First-principles data

Crystal, Space group, Case, Theory, Remark, Result
CaBi2O4, #12, H interstitial, r²SCAN with HSE06 band edges, further charges may be stable, zero-phonon line for hole capture in charge state 0 2.70 eV; Franck-Condon shift d_FC for capture of a hole by a center of charge 0 1.06 eV; average phonon energy for hole capture in charge state 0 45 meV; lower bound on the Huang–Rhys factor S for hole capture in charge state 0 23.7; classical barrier height E_b for nonradiative h⁺ capture at q = 0 0.64 eV; vertical emission energy for radiative hole capture by the 0 state 1.64 eV
TmOI, #129, Te substituting for I, r²SCAN+rVV10 with HSE06 band edges, -, "zero-phonon line (ZPL) for electron capture at q = 0 2.92 eV; relaxation energy for electron capture in charge state 0 0.71 eV; ⟨ħω⟩ (e⁻ capture, initial q = 0) 22 meV; lower bound on the HR factor for electron capture at charge 0 32.5; classical electron capture barrier ΔE_b (initial charge 0) 1.71 eV; vertical emission energy for radiative electron capture by the 0 state 2.21 eV"
NaHf2(AsO4)3, R-3c, Na on Hf's site, r²SCAN with HSE06 band edges, further charges may be stable, "zero-phonon line (ZPL) for electron capture at q = -2 3.98 eV; relaxation energy for electron capture in charge state -2 1.45 eV; ⟨ħω⟩ (e⁻ capture, initial q = -2) 71 meV; classical electron capture barrier ΔE_b (initial charge -2) 1.11 eV; vertical emission energy for radiative electron capture by the -2 state 2.53 eV; PL band width W(300 K) for electron capture by the -2 state 0.81 eV"
SnNbF7, P21/m, "F vacancy, site 2e at 0.38 0.25 0.42", r²SCAN+rVV10 with HSE06 band edges, "By its imaginary polar vibration the perfect crystal would distort at 0 K, and these numbers are for the undistorted form", zero-phonon line for hole capture in charge state 0 3.34 eV; Franck-Condon shift d_FC for capture of a hole by a center of charge 0 1.35 eV; average phonon energy for hole capture in charge state 0 57 meV; lower bound on the Huang–Rhys factor S for hole capture in charge state 0 23.6; classical barrier height E_b for nonradiative h⁺ capture at q = 0 0.74 eV; vertical emission energy for radiative hole capture by the 0 state 1.99 eV
molybdenite (MoS2), #194, C interstitial, HSE, -, zero-phonon line for hole capture in charge state -1 0.81 eV; Franck-Condon shift d_FC for capture of a hole by a center of charge -1 0.60 eV; average phonon energy for hole capture in charge state -1 28 meV; lower bound on the Huang–Rhys factor S for hole capture in charge state -1 21.5; classical barrier height E_b for nonradiative h⁺ capture at q = -1 0.02 eV
Al4GeO8, #12, vacancy on the Ge sublattice, r²SCAN with HSE06 band edges, further charges may be stable, "zero-phonon line (ZPL) for electron capture at q = -1 3.66 eV; relaxation energy for electron capture in charge state -1 0.64 eV; ⟨ħω⟩ (e⁻ capture, initial q = -1) 80 meV; lower bound on the HR factor for electron capture at charge -1 8.0; classical electron capture barrier ΔE_b (initial charge -1) 3.59 eV; vertical emission energy for radiative electron capture by the -1 state 3.03 eV"
smithsonite (ZnCO3), R-3c, interstitial Zn, r²SCAN with HSE06 band edges, further charges may be stable, zero-phonon line for hole capture in charge state +1 3.21 eV; Franck-Condon shift d_FC for capture of a hole by a center of charge +1 1.49 eV; average phonon energy for hole capture in charge state +1 68 meV; lower bound on the Huang–Rhys factor S for hole capture in charge state +1 21.9; classical barrier height E_b for nonradiative h⁺ capture at q = +1 0.49 eV; vertical emission energy for radiative hole capture by the +1 state 1.72 eV
monoclinic Ga2O3, -, "Ir substituting for Ga, Wyckoff site 4i, x = 0.34, y = 0, z = 0.19", r²SCAN with HSE06 band edges, further charges may be stable, zero-phonon line for hole capture in charge state 0 2.43 eV; Franck-Condon shift d_FC for capture of a hole by a center of charge 0 0.72 eV; average phonon energy for hole capture in charge state 0 78 meV; lower bound on the Huang–Rhys factor S for hole capture in charge state 0 9.2; vertical emission energy for radiative hole capture by the 0 state 1.71 eV
HfGe2O6, #15, Sb substituting for Ge, r²SCAN with HSE06 band edges, -, zero-phonon line for hole capture in charge state -1 3.63 eV; Franck-Condon shift d_FC for capture of a hole by a center of charge -1 1.38 eV; average phonon energy for hole capture in charge state -1 58 meV; lower bound on the Huang–Rhys factor S for hole capture in charge state -1 23.6; vertical emission energy for radiative hole capture by the -1 state 2.25 eV
Lu3ScO6, #148, "Zr substituting for Sc, 3b site (0, 0, 0.5)", r²SCAN with HSE06 band edges, further charges may be stable, zero-phonon line for hole capture in charge state 0 5.14 eV; Franck-Condon shift d_FC for capture of a hole by a center of charge 0 1.40 eV; average phonon energy for hole capture in charge state 0 51 meV; lower bound on the Huang–Rhys factor S for hole capture in charge state 0 27.3; vertical emission energy for radiative hole capture by the 0 state 3.74 eV
Ag2HfF6, #189, "S substituting for F, 3g (0.66, 0, 0.5)", r²SCAN with HSE06 band edges, -, zero-phonon line for hole capture in charge state -1 2.54 eV; Franck-Condon shift d_FC for capture of a hole by a center of charge -1 0.68 eV; average phonon energy for hole capture in charge state -1 41 meV; lower bound on the Huang–Rhys factor S for hole capture in charge state -1 16.3; vertical emission energy for radiative hole capture by the -1 state 1.87 eV
NASICON-type SrZr4(PO4)6, -, Zr interstitial, r²SCAN with HSE06 band edges, further charges may be stable, zero-phonon line for hole capture in charge state +2 3.57 eV; Franck-Condon shift d_FC for capture of a hole by a center of charge +2 1.05 eV; vertical emission energy for radiative hole capture by the +2 state 2.52 eV; free-to-bound emission linewidth at 300 K (hole capture in charge state +2) 0.70 eV